HSE06 predicts that B1 Co1 Ni2 [Cmcm] has a net moment of 2.63 μB/formula unit.

HSE06 predicts that Au1 K3 S2 [R-3c] has a net moment of 0.00 μB/formula unit.

r2SCANh gives Ba3 O12 Sr1 V2 W2 [R-3] a net moment of 0.00 μB/formula unit.

HISS gives Cd2 Mn1 Se3 [P63mc] (remark: not the ground state) a net moment of 5.00 μB/formula unit.

r²SCAN gives Ba1 Cu2 Te2 [I4/mmm] a net moment of 0.00 μB/formula unit.

r²SCAN predicts that Cr1 S4 V2 [C2/m] has a net moment of 0.00 μB/formula unit.

r2SCAN+D4 predicts that Au3 Bi1 S3 [R-3c] has a net moment of 0.00 μB/formula unit.

r²SCAN gives Sc3PdCu8 [P3m1] a net moment of 0.00 μB/formula unit.

r2SCAN+U gives Fe1 O4 Zn3 [Amm2] a net moment of 0.00 μB/formula unit.

LDA predicts that Cu5 V1 [Cmmm] (remark: another spin order may be lower) has a net moment of 2.08 μB/formula unit.

HSE06 predicts that Mn1 Se4 Ti1 [P2/m] has a net moment of 3.07 μB/formula unit.

PBE gives NaBiF4 [P4/mmm] a net moment of 0.00 μB/formula unit.